Calculated properties

| Formula | Space group | Case | Theory | Remark | Theoretical Eg [eV] | measured |
|---|---|---|---|---|---|---|
| CaZrI6 | No. 15 | - | r²SCAN+rVV10 | - | 2.0 | - |
| BiCu4O4 | No. 1 | - | r²SCAN+rVV10 | - | 0.0 | - |
| alpha-LiAlO2 | - | - | HSE06 | - | 8.4 | - |
| K3Mn5Al2TiO16 | No. 2 | - | HSE06 | - | 1.8 | - |
| NiPtGe2 | P21/m | on the lattice of CoNiGe2 | HISS+SOC | - | 0.0 | - |
| Al2O3 | Pm | - | HSE06 | - | 6.3 | Al2O3 (corundum, R-3c): band gap = 9.1 eV (300 K, normal-incidence specular reflectance) |
| Sr2V2O7 | No. 2 | - | HSE06 | - | 4.5 | - |
| Tl3PrTm2Se6 | No. 12 | - | HSE06 | 4f levels left out | 1.7 | - |
| Na6Be8O11 | No. 2 | - | HSE06 | - | 5.3 | - |
| SbTaO4 | No. 36 | - | HISS | - | 4.5 | SbTaO4 (phase not stated): band gap = 3.7 eV (powder) |
| defect chalcopyrite HgAl2Se4 | I-4 | - | GW (G0W0@r²SCAN) | - | 2.9 | - |
| SrPt2Sb2 | No. 12 | - | HSE06 | - | 0.0 | SrPt2Sb2 (phase not stated): band gap = 0 eV (a metal, no gap) |